Computed values

- rhombohedral Al₅AsP₂Sb₂ in R3m, #160: DFT (r2SCAN) volume of the conventional unit cell (hexagonal axes) 731.2 Å³, number of formula units Z 3
- half-Heusler BiErPd: AM05 conventional cell volume 285.4 Å³, number of atoms in the cell 12